Computed values

compound, space group, case, theory, Sommerfeld coefficient [mJ/(mol K²)]
VNi₂AgS₄, P-42m, -, PBEsol+DMFT, 67.168
Al₈Ru₃FeNi₄La₄, I-42m, -, PBEsol+DMFT, 47.60
PdNi₅Mg₃Sb₃, Imm2, -, PBEsol+DMFT, 12.60
SrCo3, R-3m, on the lattice of SrCu3, PBEsol+DMFT, 119.52
Co₃Ir₃Mo₂, P-6m2, -, PBEsol+DMFT, 29.376
Zn₂PdNiAs₂, P-4m2, -, PBEsol+DMFT, 5.310
IrFeCaGe₂, I-4m2, ε_biax = -0.75% in the (100) plane, PBEsol+DMFT, 25.500
CrAlZr₆O₂, Amm2, -, PBEsol+DMFT, 20.32
Al₃Ag₃Co, R3m, -, PBEsol+DMFT, 20.321
TaPd2Au, R-3m, -, PBEsol+DMFT, 5.672
B2 AlFe, -, -, PBEsol+DMFT, 11.276
AlFeSc₂C, P4/mmm, -, PBEsol+DMFT, 9.405
ordered MoS₀.₅Se₁.₅, C2/m, -, PBEsol+DMFT, 2.535
Ni₄Rh(110) surface, I4/m, t_film = 7.9 Å, PBEsol+DMFT, 60.90
CrFeIr2, Pmmm, "+3% biaxial strain in the (001) plane, other dimensions held", PBEsol+DMFT, 49.12
Sn₃Ru₂Zr₃, P-62m, -, PBEsol+DMFT, 8.736
ordered Hf₀.₅Ti₀.₅B₂, Immm, -, PBEsol+DMFT, 0.951
VO, P4/nmm, -, PBEsol+DMFT, 5.778
CoVAs(001) surface, Pnma, t_film = 6.8 Å, PBEsol+DMFT, 17.505
VZr₂C₂N, P-3m1, -, PBEsol+DMFT, 3.600
NbTaSc, P3m1, -, PBEsol+DMFT, 9.939
Fe₅B₂Ga, I4/mcm, in the Fe₅B₂Si lattice, PBEsol+DMFT, 71.136
Cr₄BC, I422, ε_biax = +1.6% in the (001) plane, PBEsol+DMFT, 15.798
RuLaGe₃(100) surface, I4mm, t_film = 4.4 Å, PBEsol+DMFT, 6.360